{"formula": "tetragonal Al3AgNiCo", "sg": "I4/mmm", "case": "I4/mmm ordering, 80% unlike pairs", "xc": "PBEsol+DMFT", "Sommerfeld constant [mJ/(mol K²)]": 10.086}
{"formula": "ScCoGe", "case": "(10-10) film, about 11 Å thick (on the ordered crystal's own axes), with Hf for the outermost Sc", "xc": "PBEsol+DMFT", "Sommerfeld constant [mJ/(mol K²)]": 6.222}
{"formula": "RuPdNi2B2", "sg": "Fmm2", "xc": "PBEsol+DMFT", "Sommerfeld constant [mJ/(mol K²)]": 8.766}
{"formula": "hexagonal GaIrTi", "sg": "P63/mmc", "xc": "PBEsol+DMFT", "Sommerfeld constant [mJ/(mol K²)]": 5.199}
{"formula": "tetragonal Rh2BaSb2", "sg": "I4/mmm", "xc": "PBEsol+DMFT", "Sommerfeld constant [mJ/(mol K²)]": 9.470}
{"formula": "AgPd4Sn", "sg": "F-43m", "xc": "PBEsol+DMFT", "Sommerfeld constant [mJ/(mol K²)]": 8.412}
{"formula": "tetragonal GaCo4Sc5", "sg": "P4/mmm", "case": "uniaxial strain ∥ [100]: +2.4%", "xc": "PBEsol+DMFT", "Sommerfeld constant [mJ/(mol K²)]": 18.91}
{"formula": "Y2Rh2Cu", "sg": "Immm", "xc": "PBEsol+DMFT", "Sommerfeld constant [mJ/(mol K²)]": 6.790}